First-principles data

HSE12s predicts that W$_3$Ta intermetallic (space group Pm$\bar{3}$n, #223) has a calculated band gap E$_g$ of 0.00 eV.
RS-DDH predicts that Hf$_2$SSe$_5$Sn (space group P3m1, #156) (+2.4% uniaxial deformation along [11$\bar{2}$0], cell otherwise fixed) has a calculated band gap E$_g$ of 1.10 eV.
DFT-PBEsol gives a (010)-oriented film of silver oxide (Ag$_3$O$_4$) (thickness ~9 Å, C replacing the outermost O atoms) a calculated band gap E$_g$ of 0.00 eV.
DFT (r2SCAN) predicts that La$_6$Rh$_4$Pd intermetallic (space group I$\bar{4}$2m, #121) has a calculated band gap E$_g$ of 0.00 eV.
DFT (r2SCAN) predicts that lanthanum rhodium boride (LaRh$_3$B$_2$) (space group P6/mmm, #191) has a calculated band gap E$_g$ of 0.00 eV. In the lab, LaRh3B2 (P6/mmm) shows a band gap of 0 eV (CaCu5 type, a metal, no gap).
hybrid DFT (HSE06) predicts that MgZrSn intermetallic (space group P4/nmm, #129) has a calculated band gap E$_g$ of 0.00 eV.
DFT (r2SCAN) gives sodium mercury fluoride (Na$_3$HgF$_6$) (space group R3, #146) a calculated band gap E$_g$ of 0.00 eV.
DFT (LDA) gives LaYAl2O6 (space group Imm2) a calculated band gap E$_g$ of 4.01 eV.